## Fe2PaWO8 [No. 119]
r²SCAN+U results
in-plane (ab) hole effective mass: 29 m₀

## BaCaCuGe3 [No. 69]
r2SCAN meta-GGA results
Ba 5p orbital occupancy per atom: 6.0
occupied Ba 5p band centre relative to E_F: -13.42 eV
Cu 3d orbital occupancy per atom: 9.8
occupied Cu 3d band centre relative to E_F: -3.25 eV
Ge 4s orbital occupancy per atom: 1.5
occupied Ge 4s band centre relative to E_F: -8.60 eV

## Sr2ZnF6 [Cmce], electrons
r²SCAN + spin-orbit coupling results
Seebeck coefficient α for a doping density of 1e+18/cm³ at 900 K: -580 uV/K
Seebeck coefficient α for a doping density of 1e+19/cm³ at 900 K: -382 uV/K
Seebeck coefficient α for a doping density of 1e+20/cm³ at 900 K: -194 uV/K
Seebeck coefficient α for a doping density of 1e+21/cm³ at 900 K: -59 uV/K

## Sr2Ni3IrGe4 [No. 115]
r2SCAN meta-GGA results
mean atomic volume: 17.5 Å3/atom

## Sc2NiAl8 [No. 123]
PBEsol+DMFT results
largest lasting magnetic moment of any d shell in the paramagnetic regime: 0.023 Bohr magnetons
largest equal-time local magnetic moment of any d shell: 0.946 Bohr magnetons
effective mass enhancement: 1.015

## Ba2Pd6AlSn [C2/m]
r2SCAN meta-GGA results
unscreened Drude plasma frequency ħω_p: 3.09 eV
smallest eigenvalue of the unscreened plasma frequency tensor: 2.59 eV
fraction of incident sunlight absorbed by an opaque specimen: 47 %
T_lum (film thickness 10 nm): 25 %
bandwidth of hyperbolic dispersion: 0.00 eV
mean imaginary dielectric constant ε₂ due to interband transitions at wavelengths of 800 to 2500 nm: 23

## (10-10)-oriented SrGe4O9 surface [No. 150], terminated by GeO (out of GeO2) over O (out of GeO2) and O
r2SCAN meta-GGA results
E_surf: 1.15 J/m2

## 15R-zinc monosulfide [No. 160]
r2SCAN meta-GGA results
theoretical band-gap energy: 2.73 eV
measured: ZnS (sphalerite, F-43m): band gap = 3.7 eV (0 K)